crystal & space group & functional & r2SCAN band gap without spin-orbit coupling [eV] \\
\hline
monoclinic C10H13BrN2O4 & No. 4 & DFT (r2SCAN) & 2.24 \\
monoclinic TlIF4 & No. 15 & DFT (r2SCAN) & 3.32 \\
monoclinic KNaV2O6 & No. 15 & DFT (r2SCAN) & 3.64 \\
orthorhombic K3PaO4 & No. 65 & DFT (r2SCAN) & 3.44 \\
orthorhombic KBr7 & No. 63 & DFT (r2SCAN) & 1.27 \\
triclinic C15H12FN3O2 & No. 2 & DFT (r2SCAN) & 2.89 \\
Li2NiO2 & Immm & DFT (r2SCAN) & 1.18 \\
hexagonal RbAuCl2 & No. 194 & DFT (r2SCAN) & 3.99 \\
trigonal RhSi2O(PO4)3 & No. 150 & DFT (r2SCAN) & 2.70 \\
CsCuHgSe2 & Cmme & DFT (r2SCAN) & 1.52 \\
monoclinic CsCu2ICl2 & No. 11 & DFT (r2SCAN) & 2.54 \\
monoclinic C4H10O3S & No. 14 & DFT (r2SCAN) & 4.96 \\
orthorhombic Tl2PtBr2Cl2 & No. 25 & DFT (r2SCAN) & 1.33 \\
trigonal MgCoIO6 & No. 149 & DFT (r2SCAN) & 2.13 \\
Hg2P3Cl & C2/c & DFT (r2SCAN) & 1.38 \\
K5NaF6 & C2/m & DFT (r2SCAN) & 6.88 \\